Simulation summary

At the PBEsol level, a film with its surfaces parallel to the (100) planes of Ce$_2$Pd$_2$Cd (approx. thickness 12 Å, La instead of the outermost Ce) shows a WF of 2.74 eV.
According to r2SCAN, the Ho$_2$S(201) surface [#62] has a WF of 3.33 eV.
According to r2SCAN, the La$_{11}$Mn$_3$C$_{18}$(11$\bar{2}$0) surface [#148] (terminated by a half-occupied layer of La over 3 C) has a WF of 2.35 eV.
According to r2SCAN, a film with its surfaces parallel to the (11$\bar{2}$0) planes of Hf$_4$InC$_2$Sb (ca. 8 Å thick, in the ordered crystal's own setting, outermost Sb sites occupied by Bi) has a WF of 3.66 eV.
At the r2SCAN+SOC level, the SrAg$_2$Al$_2$(100) surface [#139] (slab thickness = 4.3 Å) shows a WF of 3.34 eV.
At the r2SCAN level, the (100) surface of Ba2BiInO6 [Fm-3m] (ending in BiInO4 over Ba2O2) shows a WF of 5.63 eV.
According to r2SCAN, the 57R-SiC(10$\bar{1}$4) surface (terminated by Si (out of Si$_4$C$_4$) over C (out of SiC), Si (out of SiC), a half-occupied layer of Si$_4$C$_4$, 2 C (out of SiC$_2$), 2 Si, C, Si, a half-occupied layer of C, SiC (out of Si$_2$C) and Si) has a WF of 4.77 eV. When SiC (phase not stated) is measured, the work function is 3.5 eV (apparent (Richardson) work function, thermionic emission).
At the r2SCAN level, the SrAg$_2$Sn$_2$(103) surface [#139] (terminated by Ag over Sn) shows a WF of 3.84 eV.